| Crystal | Method | Remark | Static permittivity of the film's bulk crystal along the normal | Electronic permittivity of the film's bulk crystal along the normal |
|---|---|---|---|---|
| P63mc BeO(11-20) on Fm-3m VN(100) | r2SCAN+rVV10 | this method missed its lab check | 6.71 | 2.95 |
| hexagonal Ru(0001) covered by trigonal Ca(OH)<sub>2</sub>(0001) | r2SCAN+rVV10 | this method missed its lab check | 4.34 | 2.49 |